Calculated properties

a dielectric-dependent hybrid + spin-orbit coupling gives β-Al0.75Ga1.25O3/β-Al1.25In0.25Ga0.5O3 on β-Al1.25In0.25Ga0.5O3(001) (remark: this method failed a lab check: barrier for holes) a hole barrier from the first layer into the second of 0.146 eV.

r2SCAN predicts that CaTa2O6 in Pnma has a mean electron mass of 1.50 m_e.

r²SCAN+rVV10 gives Ca$_4$SiBr$_4$ in No. 12 a distance to the next valence band of 0.94 eV.

r2SCAN predicts that the (10-10) surface of ZrTe in P-6m2 has a surface energy of 1.29 J/m2.

r²SCAN+rVV10 predicts that Fm-3m ZrO2(110) on C2/m SrBi2O4(100) has a work of separation of 0.930 J/m², a shortest distance across of 2.23 Å and an interface dipole of 0.807 eV.

r2SCAN predicts that the (100) surface of Sc2Ni2GeTe in I-42d (no spin) has a surface energy of 1.41 J/m2.

r2SCAN gives Sc$_4$PTe$_2$Se in No. 10 a states at Fermi level with spin-orbit coupling of 0.49 per eV per atom.

HSE06 predicts that CV$_2$ in No. 164 (remark: doubtful: the average over energy may be far from the value at the Fermi level itself, and can even change the other way) has a density of states within about 0.2 eV of the Fermi level of 0.324 states/eV per atom.

r²SCAN+U gives WCrO$_3$ in No. 14 (T = 300 K) a frequency below which heat is carried in 100 nm grains (50%) of 80 cm-1 and a frequency below which heat is carried in 100 nm grains (90%) of 154 cm-1.

r2SCAN predicts that Nb$_4$TaB$_6$ in No. 65 has a unscreened plasma energy of free electrons of 5.15 eV, a least unscreened plasma energy over polarisations of 4.94 eV, a lowest plasmon of 23.19 eV, a sunlight absorbed by an opaque piece of 41 %, a daylight through a 10 nm film of 25 % and a width of hyperbolic range of 0.00 eV.

PET-OMat-S (machine-learned potential) gives AlRh$_7$ in No. 225 a volume of 14.0 Å³/atom.

When SrH2 (Pnma) is measured, the formation enthalpy is -0.622 eV/atom (orthorhombic). PET-OMATPES (a learned potential that was trained on r²SCAN), at its own relaxed structure and not DFT's predicts that cotunnite-type SrH2 in Pnma has an energy of formation of -0.66 eV/atom.

r²SCAN with HSE06 band edges predicts that $\mathrm{Cl_{O}}$ in magnesium selenate in No. 62 (multiplicity 4, Wyckoff letter c, fractional position 0.12, 0.25, 0.79) (remark: further charges may be stable) has a zero phonon line (hole capture at charge -1) of 2.92 eV, a relaxation energy (hole capture at charge -1) of 0.81 eV, a mean phonon energy (hole capture at charge -1) of 59 meV, a classical barrier to nonradiative capture (hole capture at charge -1) of 1.36 eV, an emission peak if radiative (hole capture at charge -1) of 2.11 eV and an emission width at 300 K (hole capture at charge -1) of 0.57 eV.

r²SCAN+rVV10 gives PbReO4F in C2/m a hole density of states mass of 2.7 m_e, an effective density of valence states at 300 K of 1.1e+20 per cm³ and a distance to the next valence band of 0.55 eV.

r²SCAN + spin-orbit coupling gives Cu$_2$SrGeS$_4$ in No. 154 a undoped conductivity over relaxation time (a, 900 K) of 0.00069 ×10¹⁸ per Ω m s and a undoped conductivity over relaxation time (c, 900 K) of 0.00051 ×10¹⁸ per Ω m s.

r²SCAN+rVV10 predicts that the (001) surface of PdTeO3 in P21/m has a surface ionization energy of 4.61 eV.